Simulation summary

- TbCl2F [C2/c], free carriers (electrons): r²SCAN+SOC Seebeck coefficient at 900 K (doping 1e+18 per cm³) -798 μV/K, Seebeck coefficient at 900 K (doping 1e+19 per cm³) -600 μV/K, Seebeck coefficient at 900 K (doping 1e+20 per cm³) -402 μV/K, Seebeck coefficient at 900 K (doping 1e+21 per cm³) -209 μV/K
- BaSr3Zr4O12 [Pm], holes: r²SCAN+SOC Seebeck coefficient at 900 K (doping 1e+18 per cm³) 881 μV/K, Seebeck coefficient at 900 K (doping 1e+19 per cm³) 683 μV/K, Seebeck coefficient at 900 K (doping 1e+20 per cm³) 485 μV/K, Seebeck coefficient at 900 K (doping 1e+21 per cm³) 287 μV/K
- Zn2SnGeN4 [Pmn21], free carriers (electrons): HSE06+SOC Seebeck coefficient at 900 K (doping 1e+18 per cm³) -416 μV/K, Seebeck coefficient at 900 K (doping 1e+19 per cm³) -226 μV/K, Seebeck coefficient at 900 K (doping 1e+20 per cm³) -81 μV/K
- Mg2ZnF6 [Pnnm], holes in the valence band: HSE06+SOC (remark: The holes are so heavy that they may hop rather than move in bands, which the calculation assumes) Seebeck coefficient at 900 K (doping 1e+18 per cm³) 850 μV/K, Seebeck coefficient at 900 K (doping 1e+19 per cm³) 651 μV/K, Seebeck coefficient at 900 K (doping 1e+20 per cm³) 453 μV/K, Seebeck coefficient at 900 K (doping 1e+21 per cm³) 252 μV/K
- KAs4O6(N3) [P6/mmm], electrons: HSE06+SOC Seebeck coefficient at 900 K (doping 1e+18 per cm³) -620 μV/K, Seebeck coefficient at 900 K (doping 1e+19 per cm³) -424 μV/K, Seebeck coefficient at 900 K (doping 1e+20 per cm³) -245 μV/K, Seebeck coefficient at 900 K (doping 1e+21 per cm³) -135 μV/K
- MgHf2O5 [Cmcm], holes in the valence band: HSE06+SOC Seebeck coefficient at 900 K (doping 1e+18 per cm³) 775 μV/K, Seebeck coefficient at 900 K (doping 1e+19 per cm³) 576 μV/K, Seebeck coefficient at 900 K (doping 1e+20 per cm³) 379 μV/K, Seebeck coefficient at 900 K (doping 1e+21 per cm³) 192 μV/K
- BaSrTa2O7 [Immm], free carriers (electrons): HSE06+SOC Seebeck coefficient at 900 K (doping 1e+18 per cm³) -609 μV/K, Seebeck coefficient at 900 K (doping 1e+19 per cm³) -411 μV/K, Seebeck coefficient at 900 K (doping 1e+20 per cm³) -219 μV/K, Seebeck coefficient at 900 K (doping 1e+21 per cm³) -59 μV/K
- ZnBeGe2N4 [I-4], free carriers (electrons): HSE06+SOC Seebeck coefficient at 900 K (doping 1e+18 per cm³) -473 μV/K, Seebeck coefficient at 900 K (doping 1e+19 per cm³) -278 μV/K, Seebeck coefficient at 900 K (doping 1e+20 per cm³) -112 μV/K
- Be4TeO7 [F-43m], free carriers (electrons): HSE06+SOC Seebeck coefficient at 900 K (doping 1e+18 per cm³) -496 μV/K, Seebeck coefficient at 900 K (doping 1e+19 per cm³) -301 μV/K, Seebeck coefficient at 900 K (doping 1e+20 per cm³) -127 μV/K
- 1T-hafnium diselenide, free carriers (electrons): r²SCAN+SOC (remark: The undoped crystal's own electrons and holes change the coefficient by 10 μV/K or more up to 10¹⁸ per cm³ at 600 K and up to 10¹⁹ at 900 K, and the second set's often at heavier doping and lower temperature too. Those values hang on the gap, and on giving electrons and holes the same relaxation time. r2SCAN usually makes a gap too narrow. HSE06 gives these bands a gap of 0.96 eV) Seebeck coefficient at 900 K (doping 1e+18 per cm³) -99 μV/K, Seebeck coefficient at 900 K (doping 1e+19 per cm³) -417 μV/K, Seebeck coefficient at 900 K (doping 1e+20 per cm³) -341 μV/K, Seebeck coefficient at 900 K (doping 1e+21 per cm³) -159 μV/K
- Ca3Si2O7 [Ima2], holes: r²SCAN+SOC (remark: The holes are so heavy that they may hop rather than move in bands, which the calculation assumes) Seebeck coefficient at 900 K (doping 1e+18 per cm³) 848 μV/K, Seebeck coefficient at 900 K (doping 1e+19 per cm³) 650 μV/K, Seebeck coefficient at 900 K (doping 1e+20 per cm³) 451 μV/K, Seebeck coefficient at 900 K (doping 1e+21 per cm³) 254 μV/K
- Sn2SeS [Pmn21], free carriers (electrons): HSE06+SOC Seebeck coefficient at 900 K (doping 1e+18 per cm³) -555 μV/K, Seebeck coefficient at 900 K (doping 1e+19 per cm³) -374 μV/K, Seebeck coefficient at 900 K (doping 1e+20 per cm³) -211 μV/K, Seebeck coefficient at 900 K (doping 1e+21 per cm³) -104 μV/K
- cubic yttrium oxide [Ia-3], holes in the valence band: HSE06+SOC Seebeck coefficient at 900 K (doping 1e+18 per cm³) 836 μV/K, Seebeck coefficient at 900 K (doping 1e+19 per cm³) 638 μV/K, Seebeck coefficient at 900 K (doping 1e+20 per cm³) 439 μV/K, Seebeck coefficient at 900 K (doping 1e+21 per cm³) 241 μV/K
- tetragonal CsPb2Cl5, holes in the valence band: HSE06+SOC Seebeck coefficient at 900 K (doping 1e+18 per cm³) 807 μV/K, Seebeck coefficient at 900 K (doping 1e+19 per cm³) 609 μV/K, Seebeck coefficient at 900 K (doping 1e+20 per cm³) 410 μV/K, Seebeck coefficient at 900 K (doping 1e+21 per cm³) 207 μV/K
- alpha-triphosphorus pentanitride [C2/c], free carriers (electrons): HSE06+SOC Seebeck coefficient at 900 K (doping 1e+18 per cm³) -723 μV/K, Seebeck coefficient at 900 K (doping 1e+19 per cm³) -525 μV/K, Seebeck coefficient at 900 K (doping 1e+20 per cm³) -327 μV/K
- La2GeWO8 [I-4], free carriers (electrons): r²SCAN+SOC Seebeck coefficient at 900 K (doping 1e+18 per cm³) -767 μV/K, Seebeck coefficient at 900 K (doping 1e+19 per cm³) -569 μV/K, Seebeck coefficient at 900 K (doping 1e+20 per cm³) -370 μV/K, Seebeck coefficient at 900 K (doping 1e+21 per cm³) -173 μV/K